Calculated properties

Formula & Symmetry & System & Method & Remark & Result & observed \\
\hline
CsH(100)/monoclinic BiVO$_{4}$(010) stack & - & - & r2SCAN+rVV10 & - & work of separation 0.500 J/m²; shortest distance across 1.89 Å; interface dipole -1.90 eV & - \\
Pt$_{3}$CuNi$_{4}$ & #25 & - & EAM (force field) & - & lowest optical phonon at the zone centre (negative if imaginary) 39.40 cm⁻¹ & - \\
Na$_{2}$LiTlF$_{6}$ & #14 & - & DFT-r2SCAN & - & nearest neighbours (Li–F) 2.00 Å; nearest neighbours (Tl–F) 2.17 Å; nearest neighbours (Na–F) 2.28 Å & - \\
ordered NbTe$_{1.5}$Se$_{0.5}$ & #187 & - & r2SCAN+rVV10 & - & states at Fermi level with spin-orbit coupling 0.43 per eV per atom & - \\
skutterudite CoSb$_{3}$ & - & - & HSE06+D3 & - & lattice constant a 8.863 Å & a = 9.039 Å (skutterudite, 298 K) \\
amorphous O$_{66.67}$Ti$_{33.33}$ & - & chlorine interstitial (Cl$_{\mathrm{i}}$), mean over sites & DFT-HSE06 & this method missed its lab check; a learned potential made the glass; only 1 of 6 sites gave a value & vertical level above valence band (charge +1 to 0) 4.06 eV; vertical level below conduction band (charge +1 to 0) 0.16 eV & - \\
Pt$_{9}$Cu$_{3}$B$_{5}$ & #189 & holes & r2SCAN+SOC & The undoped crystal's own electrons and holes change the coefficient by 10 μV/K or more up to 10²¹ per cm³ at 300 K, up to 10²¹ at 600 K and up to 10²¹ at 900 K, and the second set's often at heavier doping and lower temperature too. Those values, of which some even have their sign reversed, hang on the overlap, and on giving electrons and holes the same relaxation time. r2SCAN can close a real gap. HSE06 gives these bands no gap & Seebeck coefficient at 600 K (doping 1e+18 per cm³) -21 μV/K; Seebeck coefficient at 600 K (doping 1e+19 per cm³) -21 μV/K; Seebeck coefficient at 600 K (doping 1e+20 per cm³) -21 μV/K; Seebeck coefficient at 600 K (doping 1e+21 per cm³) -19 μV/K & - \\
La$_{2}$SbO$_{5}$ & #14 & no spin & r2SCAN+rVV10 & - & theoretical least direct gap 3.35 eV & - \\
Cs$_{2}$Tl$_{3}$Pb & #15 & - & DFT-r2SCAN & - & volume 44.1 Å³ per atom & - \\
trirutile-type NiSb$_{2}$O$_{6}$ & - & - & r2SCAN+U & without LO-TO splitting & highest zone-center phonon 797 cm⁻¹ & - \\
Ti4Ni3Ru & P4/mmm & - & DFT-r2SCAN & - & states at the Fermi level per eV per atom of its element (Ti 3d) 0.87; states at the Fermi level per eV per atom of its element (Ni 3d) 0.54; states at the Fermi level per eV per atom of its element (Ru 4d) 0.21 & - \\
Mn$_{3}$Fe$_{2}$W(PO$_{4}$)$_{6}$ & #1 & - & r2SCAN+U & - & elastic constant (C44) 36.5 GPa; elastic constant (C55) 42.6 GPa; elastic constant (C66) 34.3 GPa; elastic constant (C14) -7.9 GPa; elastic constant (C15) 10.0 GPa; elastic constant (C16) 0.5 GPa & - \\
ZrMnGe & #129 & - & DFT-r2SCAN & - & shear modulus 79.2 GPa; Young's modulus 195 GPa; Poisson ratio 0.23; density 6.94 g/cm³; hydrostatic bulk modulus 119 GPa; universal anisotropy index 0.41 & - \\
Ca$_{2}$ZnSn$_{3}$ & #194 & - & DFT-r2SCAN & - & mean Bader basin volume (Ca) 15.7 Å³; mean Bader basin volume (Zn) 21.3 Å³; mean Bader basin volume (Sn) 37.6 Å³ & - \\
Ir$_{4}$Si$_{5}$ & #11 & at 600 K & DFT-r2SCAN & metallic, and in good metals electrons carry most of the heat; by r2SCAN, their part is 24 W/(m K) at 300 K; the lattice part leaves out scattering by electrons, so may be too high & lattice thermal conductivity (a) 4.2 W/(m K); lattice thermal conductivity (b) 3.5 W/(m K); lattice thermal conductivity (c) 3.8 W/(m K) & - \\
LaPtAs & #194 & - & DFT-r2SCAN & - & states at the Fermi level 0.20 per eV per atom & - \\
MgZrN$_{2}$ & #156 & - & DFT-r2SCAN & - & formation energy -1.52 eV per atom & - \\
C$_{5}$H$_{5}$NICl & #2 & - & r2SCAN+rVV10 & - & electrons per atom (filled shells, I 5p) 5.7; band centre from the valence band top (filled shells, I 5p) -0.32 eV; electrons per atom (filled shells, Cl 3p) 5.0; band centre from the valence band top (filled shells, Cl 3p) -3.95 eV & - \\
Sr$_{2}$Ti$_{7}$O$_{16}$ & #148 & holes & HSE06+SOC & - & Seebeck coefficient at 600 K (doping 1e+18 per cm³) 795 μV/K; Seebeck coefficient at 600 K (doping 1e+19 per cm³) 597 μV/K; Seebeck coefficient at 600 K (doping 1e+20 per cm³) 399 μV/K; Seebeck coefficient at 600 K (doping 1e+21 per cm³) 206 μV/K & - \\
Y$_{2}$Pd$_{2}$Ga & #71 & - & DFT-r2SCAN & - & electrons per atom (filled shells, Ga 4p) 2.5; band centre from the Fermi level (filled shells, Ga 4p) -2.39 eV & - \\
Ag(PF$_{6}$)$_{2}$ & #2 & - & r2SCAN+rVV10 & - & electrons per atom (filled shells, Ag 4d) 9.3; band centre from the valence band top (filled shells, Ag 4d) -1.88 eV; electrons per atom (filled shells, P 3p) 0.8; band centre from the valence band top (filled shells, P 3p) -6.02 eV; electrons per atom (filled shells, F 2p) 5.5; band centre from the valence band top (filled shells, F 2p) -2.93 eV & - \\
LiAcSbH & #156 & - & DFT-r2SCAN & - & field gradient Vzz (Sb) 1.12 ×10²¹ V/m²; field gradient's asymmetry (Sb) 0.00; quadrupole coupling size (Sb) 14.6 MHz; highest NQR line (Sb) 4.39 MHz; field gradient Vzz (H) -0.083 ×10²¹ V/m²; field gradient's asymmetry (H) 0.00 & - \\
La$_{4}$P$_{2}$TeSe & #10 & - & r2SCAN+rVV10 & - & mean Bader basin volume (La) 23.2 Å³; mean Bader basin volume (P) 32.7 Å³; mean Bader basin volume (Te) 40.5 Å³; mean Bader basin volume (Se) 35.1 Å³ & - \\
Y2ZnIn & Fm-3m & +1% biaxial strain in the (110) plane & DFT-PBEsol & - & volume 24.2 Å³ per atom & - \\
TiP$_{4}$ & #12 & - & DFT-r2SCAN & - & density 3.352 g/cm³; mean distance to the nearest neighbour 2.253 Å; lattice constant a 10.14 Å; lattice constant b 3.330 Å; lattice constant c 5.296 Å; β of the conventional cell 107.9 ° & - \\
RhAg$_{2}$F$_{8}$(100) surface & #12 & 9.6 Å film & AM05 & - & density of states within about 0.2 eV of the Fermi level 0.754 states/eV per atom; spin polarisation near the Fermi level -58.81 %; largest spin moment on one atom 0.927 μB & - \\
rhombohedral YOF & #166 & - & DFT-r2SCAN & - & bulk over shear modulus 2.11; longitudinal sound speed 6.76 km/s; transverse sound speed 3.65 km/s; mean sound speed 4.07 km/s; Debye temperature 514 K; minimum lattice thermal conductivity 1.4 W/(m K) & - \\
AlSiS3 & C2/m & - & PBEsol+D3(BJ) & doubtful: it includes the strain energy of another functional's geometry & formation energy -0.80 eV per atom & - \\
ScTiCu4Ga2 & P4/mmm & (101) surface, ending in ScTi over Cu and, on the other side, ending in Cu over Cu and 2 Ga & DFT-r2SCAN & - & mean surface energy 1.72 J/m²; mean tensile surface stress averaged over directions 2.8 N/m & - \\
Ba$_{2}$Al & #139 & - & r2SCAN+rVV10 & - & unscreened plasma energy of free electrons 2.67 eV; least unscreened plasma energy over polarisations 1.82 eV; lowest plasmon 8.26 eV; plasmonic quality −ε1/ε2 at 633 nm 0.32; sunlight absorbed by an opaque piece 45 %; daylight through a 10 nm film 43 % & - \\
Y2RuAg & Fm-3m & - & DFT-r2SCAN & - & mean Bader charge (Y) 1.55 e; mean Bader charge (Ru) -1.93 e; mean Bader charge (Ag) -1.17 e & - \\
TlIrF$_{6}$ & #166 & - & DFT-r2SCAN & - & volume 16.2 Å³ per atom & - \\